First-principles data

PET-MAD-S 1.6 (machine-learned potential) gives trigonal ScInAl₂O₆ (space group P3̄m1) a conventional cell volume of 106.1 Å³ and a number of formula units Z of 1. WC predicts that B2 CoFe (space group Pm3̄m) has a conventional cell volume of 22.03 Å³ and a number of atoms in the cell of 2. HSE06 hybrid DFT gives Pt4Sn (space group I4/m) a conventional cell volume of 160.4 Å³ and a number of formula units Z of 2. r2SCAN+D3 predicts that marcasite-type RuAs2 (space group Pnnm) has a conventional cell volume (Z = 2) of 99.66 Å³. r2SCAN meta-GGA predicts that hexagonal LaMg₄Ir (space group P6̄2m) has a conventional cell volume of 412.6 Å³ and a number of atoms in the cell of 18. rMS-RPBEl predicts that Y3Pd2In3 (space group P-62m) has a conventional cell volume of 188.4 Å³ and a number of formula units Z of 1. r2SCAN meta-GGA predicts that monoclinic Ba₄Bi₂RhIrO₁₀ (space group C2) has a conventional cell volume of 1182 Å³ and a number of atoms in the cell of 72. r2SCAN+rVV10 gives rhombohedral K₃Ac₃HfS₈ (space group R3̄m) a conventional cell volume (hexagonal axes, 45 atoms) of 1386 Å³. SevenNet-l3i5 (machine-learned potential) predicts that UAsS (space group I4/mmm) has a conventional cell volume of 241.7 Å³ and a number of atoms in the cell of 12. r2SCAN meta-GGA predicts that trigonal Sr₅Nb₄O₁₅ (space group P3̄m1) has a conventional cell volume of 320.4 Å³, a number of formula units Z of 1 and a volume per atom of 13.35 Å³. MACE-MPA-0 (machine-learned potential) predicts that orthorhombic Fe₃Co₂Ni (space group Cmmm) has a conventional cell volume of 140.2 Å³ and a number of atoms in the cell of 12. SevenNet-0 (machine-learned potential) predicts that ZrFe2Zn20 (space group Fd-3m) has a conventional cell volume of 2708 Å³ and a number of formula units Z of 8. r2SCAN meta-GGA gives ZrSiO4 (space group I-4m2) a conventional cell volume (12 atoms) of 136.9 Å³. MACE-MPA-0 (machine-learned potential) gives rhombohedral Al₃B₂P₄Sb (space group R3m) a conventional cell volume (hexagonal axes) of 543.2 Å³ and a number of atoms in the cell of 30. DFT (PBEsol) gives cubic AlCNi₃ (space group Pm3̄m) a conventional cell volume (Z = 1) of 52.03 Å³. r2SCAN meta-GGA gives orthorhombic Cs₁₃Fe₂O₅ (space group P222₁) a conventional cell volume (40 atoms) of 2375 Å³ and a volume per atom of 59.37 Å³. rVV10 predicts that Zr5S2Se6Te2 (space group P3m1) has a conventional cell volume of 397.2 Å³ and a number of formula units Z of 1. vdW-DF2 gives cubic Fe₃Al₂Si₃O₁₂ (space group Ia3̄d) a conventional cell volume of 1642 Å³ and a number of formula units Z of 8. r2SCAN meta-GGA gives NiFe4Te4 (space group Pmm2) a conventional cell volume (Z = 1) of 195.6 Å³. SCAN+rVV10 gives monoclinic Be₂Si₂Bi₃Sb (space group C2) a conventional cell volume (16 atoms) of 417.1 Å³ and a volume per atom of 26.07 Å³. r2SCAN meta-GGA gives Ti7Ag4 (space group I4/mmm) a conventional cell volume of 376.2 Å³, a number of formula units Z of 2 and a volume per atom of 17.10 Å³. r2SCAN+U gives triclinic Rb₂Fe₂TiMo₆O₂₄ (space group P1̄) a conventional cell volume (Z = 1) of 572.6 Å³ and a volume per atom of 16.36 Å³. PET-MAD-S 1.6 (machine-learned potential) predicts that tetragonal V₃Rh₂Pt (space group P4/mmm) has a conventional cell volume of 81.88 Å³, a number of atoms in the cell of 6 and a volume per atom of 13.65 Å³. HISS gives V6SnSb (space group Pm-3) a conventional cell volume (8 atoms) of 115.7 Å³. PBE+U gives orthorhombic Mg₂CrP₂O₉ (space group Iba2) a conventional cell volume (Z = 4) of 742.6 Å³. optB86b-vdW gives MoGe2 (space group P6222) a conventional cell volume (9 atoms) of 138.4 Å³. r2SCAN meta-GGA predicts that tetragonal CaCoNiGa₂ (space group P4₂/mmc) has a conventional cell volume of 164.1 Å³, a number of atoms in the cell of 10 and a volume per atom of 16.41 Å³. r2SCAN meta-GGA predicts that Ba3Sc2IrO9 (space group P-3m1) has a conventional cell volume of 434.1 Å³, a number of formula units Z of 2 and a volume per atom of 14.47 Å³. r2SCAN meta-GGA predicts that orthorhombic VRuNiSi₃ (space group Pmm2) has a conventional cell volume of 84.97 Å³ and a number of atoms in the cell of 6. optPBE-vdW predicts that tetragonal AuAlTe₂ (space group I4̄2d) has a conventional cell volume of 500.1 Å³ and a number of formula units Z of 4. r2SCAN meta-GGA gives monoclinic Cs₂HfCl₄Br₂ (space group C2/m) a conventional cell volume of 590.7 Å³ and a number of atoms in the cell of 18. r2SCAN+rVV10 predicts that tetragonal TiTaAl₂ (space group P4/mmm) has a conventional cell volume of 64.97 Å³, a number of formula units Z of 1 and a volume per atom of 16.24 Å³.